DFT results

Q: What does r2SCAN with independent particles and HSE06's gap, where absorption reaches 1 per μm give for monoclinic hafnium tungstate (C2/c) (gap: HSE06, wavelength: 589, thickness: 500)?
A: The photon energy at α = 1 × 10⁴ cm⁻¹ is 5.30 eV.

Q: What does r2SCAN with independent particles and HSE06's gap, where absorption reaches 1 per μm give for Ga4Al2O9 (P-3c1) (remark: by direct transitions alone, 0.17 eV above the indirect gap)?
A: The photon energy at α = 1 × 10⁴ cm⁻¹ is 5.75 eV.